Q: What does r2SCAN+rVV10 give for a lanthanum dihydride (111)/strontium fluoride (111) junction?
A: The closest atomic contact across the interface is 2.52 Å and the interface dipole is 0.742 eV.